According to DFT (r2SCAN), orthorhombic AlDyO₃ has a dimensionless Fröhlich hole–LO-phonon coupling strength of 4.0 and a Frohlich parameter (electron) of 3.6.

At the DFT (r2SCAN) level, Mo₃WTe₆Se₂ (P-6m2, #187) shows a bandgap (r2SCAN, SOC not included) of 0.50 eV.

At the r2SCAN+U level, BaCaCo₂F₈ (barium calcium cobalt fluoride) (P-1, #2) shows a net spin moment of 0.0 Bohr magnetons per atom.

According to DFT (r2SCAN), Cu2Sb-type Mn₂Sb has a Bader volume averaged over Mn sites of 13.8 Å³ and a Bader volume averaged over Sb sites of 28.8 Å³.

According to DFT (r2SCAN), TiNb2C3 (I4/mmm) has a ρ of 6.84 g/cm³, an energy above the convex hull of competing phases of 7 meV/atom, a cohesive energy of the solid of 7.51 eV atom⁻¹ and a D(EF) of 0.32 per eV per atom.

According to r2SCAN+rVV10, La4Pd3Te8 (P-4m2) has a La-5d N(EF) per eV per La atom of 0.069, a La-4f N(EF) per eV per La atom of 0.040, a Pd-4d N(EF) per eV per Pd atom of 0.032, a Te-5s N(EF) per eV per Te atom of 0.008 and a Te-5p N(EF) per eV per Te atom of 0.18.

At the r2SCAN+rVV10 level, ZrS₂ (zirconium sulfide) (I4/m, #87) shows an average Bader charge of Zr of 2.21 e and an average Bader charge of S of -1.10 e.

At the hybrid DFT (HSE06) level, AlCaSiH (P3m1, #156) (remark: with a line 100% as strong at 171 cm⁻¹) shows a frequency of the highest-intensity Raman-active mode at the HSE06 level of 1286 cm^-1.

At the PBE0, of the electrons alone, at long wavelengths level, ordered Hf₀.₅Zr₀.₅O₂ (Cmmm, #65) shows a double refraction of 0.124 and a refractive index of 2.047.

According to DFT (r2SCAN), Y₃As₂Bi (P-3m1, #164) (biaxial ε∥ = +0.8%, (0001) plane) has a lattice parameter along the a axis of 4.241 angstrom, a length of lattice vector c of 10.42 angstrom, a ρ of 6.398 g/cm³, a nearest-neighbor distance averaged over all atoms of 2.967 angstrom, a minimum first-shell distance around Bi of 3.129 angstrom and a maximum distance from Bi to its first-shell neighbors of 3.129 angstrom.

According to DFT (r2SCAN), TlBaAg₂Te₄ (thallium barium silver telluride) (I4mm, #107) has a bulk modulus of 33 GPa.

According to r2SCAN+rVV10, CuSbS₃ (R-3, #148) (T/K = 600) has a cubic anharmonic force as a percentage of the harmonic force at classical thermal displacements of 24, a 4ph percentage of the scattering rate of heat-carrying modes of 14 and a 100 × κC/(κP + κC) of 3.

At the r2SCAN+rVV10 level, Ba₆AuO₂ (barium gold oxide) (C2/c, #15) shows an occupation n_5p per Ba atom of 5.9, a centre of gravity of the occupied Ba 5p states with respect to the Fermi energy of -14.24 eV, an occupation n_5d per Au atom of 9.8, a centre of gravity of the occupied Au 5d states with respect to the Fermi energy of -4.61 eV, an occupation n_2p per O atom of 5.3 and a centre of gravity of the occupied O 2p states with respect to the Fermi energy of -3.76 eV.

At the DFT (r2SCAN) level, GaSr₂SbO₆ (I4/m, #87) (remark: without LO-TO splitting) shows a highest Γ-point phonon frequency of 784 cm^-1.

According to r2SCAN + SOC, FeRhIrPt intermetallic (Pmmm, #47) has a magnetocrystalline anisotropy energy per unit volume of 5.18 MJ/m³ and a magnetic anisotropy ΔE of 1.8 meV per magnetic atom.

At the r2SCAN+rVV10 level, Zn2SnSe4 (I-42m) (at 600 K) shows a wavenumber below which modes carry 50% of the heat in a polycrystal with 100 nm grains of 42 cm^-1 and a wavenumber below which modes carry 90% of the heat in a polycrystal with 100 nm grains of 81 cm^-1.

According to r2SCAN+rVV10, C₂H₁₆N₂Na₄O₁₆P₄Zn (P-1, #2) has a C24 of -2.6 GPa, a C25 of -2.9 GPa, a C26 of -2.9 GPa, a C34 of 0.3 GPa, a C35 of -8.3 GPa and a C36 of -1.6 GPa.

At the DFT (PBEsol) level, MgAg₂SiO₄ (I-42m, #121) shows an atomic volume of 13 Å3/atom.

According to DFT (r2SCAN), Sr₆CaSnB₆O₁₈ (R-3, #148) has a hull distance of 0.0 meV/atom, a cohesive energy of the solid of 6.23 eV atom⁻¹, a ρ of 4.28 g/cm³ and a ΔHf (incl. SOC) of -2.964 eV atom⁻¹.

According to DFT (r2SCAN), Fe₂SnSb₂ (iron tin antimonide) (C2/c, #15) has a density of states at the Fermi level with spin-orbit coupling of 0.62 per eV per atom.

At the r2SCAN+rVV10 level, ZnRb₂SeS (P2₁/m, #11) shows an energy offset between the first and second valence bands of 0.01 eV.

At the hybrid DFT (HSE06) level, ScMo₂Co₃Ge₃ (scandium molybdenum cobalt germanide) (Imm2, #44) shows a calculated minimum direct band gap of 1.55 eV.

According to r2SCAN + SOC, Ca2Sn (Pnma) (remark: The undoped crystal's own electrons and holes change the coefficient by 10 μV/K or more up to 10¹⁹ per cm³ at 600 K and up to 10²⁰ at 900 K, and the second set's often at heavier doping and lower temperature too. Those values, of which some even have their sign reversed, hang on the gap, and on giving electrons and holes the same relaxation time. r2SCAN usually makes a gap too narrow. HSE06 gives these bands a gap of 0.37 eV) has a σa/τ (undoped, 300 K) of 0.0062 ×10¹⁸ per Ω m s, a σa/τ (undoped, 600 K) of 0.34 ×10¹⁸ per Ω m s, a σa/τ (undoped, 900 K) of 1.7 ×10¹⁸ per Ω m s, an undoped electrical conductivity over relaxation time along the b axis at 300 K of 0.0064 ×10¹⁸ per Ω m s, an undoped electrical conductivity over relaxation time along the b axis at 600 K of 0.28 ×10¹⁸ per Ω m s and an undoped electrical conductivity over relaxation time along the b axis at 900 K of 1.3 ×10¹⁸ per Ω m s.

At the r2SCAN with the coupling to phonons level, Ba₂Ga intermetallic (I4/mmm, #139) shows a γ (r2SCAN, with SOC correction if any) of 6.50 mJ/(mol K²).

According to DFT (r2SCAN), δ-VO₅P has a formation energy per atom of -2.4 eV atom⁻¹. When VO5P (phase not stated) is measured, the formation enthalpy is -1658.5 kJ/mol (298 K).

According to Boltzmann equation in PET-MAD, on a structure that the potential relaxed and DFT didn't, YBeAlO4 (Pnma) (temperature: 300) has an orientationally averaged κph at T = 300 K from the BTE with MLIP force constants of 8.54 W/m·K, a lattice thermal conductivity along the most conductive direction at 300 K from the Boltzmann transport equation with a machine-learned potential of 9.19 W/m·K, a lowest directional lattice thermal conductivity at 300 K from the Boltzmann transport equation with a machine-learning interatomic potential of 7.75 W/m·K, a κL anisotropy (max/min) at 300 K from the phonon BTE with an ML potential of 1.19, a mean lattice contribution to the thermal conductivity at 300 K with all elements monoisotopic (Boltzmann equation, machine-learnt potential) of 8.54 W/m·K and a MLIP-BTE average phonon linewidth normalized by frequency at 300 K of 2.12 %.

At the PET-OMat-S (machine-learned potential) level, Co3Al2Si (P-3m1) (remark: without LO-TO splitting) shows a highest Γ-point phonon frequency of 369 cm^-1.

At the DFT (r2SCAN) level, SrLi₂O₂ (strontium lithium oxide) (I4₁/amd, #141) shows a calculated band gap of 3.8 eV.

According to DFT (PBEsol), ScCuSi (P63/mmc) (-0.8% biaxial strain in the (0001) plane) (remark: without LO-TO splitting) has a highest Γ-point phonon frequency of 378 cm^-1.

According to r2SCAN+rVV10 with HSE06 band edges, a CsAuCl₃(001) [I4/mmm]/BaSb₂O₆(10-12) [P-31m] heterostructure has a valence band offset ΔEv (positive if lower in the substrate) of 2.52 eV and a conduction band offset ΔEc (positive if lower in the substrate) of -1.50 eV.

At the r2SCAN+rVV10 level, BaLaInSe4 (P21/m) shows a me* at 11° from a of 0.47 m_e, an electron effective mass me* along the b direction of 0.54 m_e and an effective mass of electrons at an angle of 11° to the normal of the ab plane of 0.61 m_e.

At the DFT (r2SCAN) level, TaCoIrZn intermetallic (F-43m, #216) shows a bulk modulus of 230 GPa.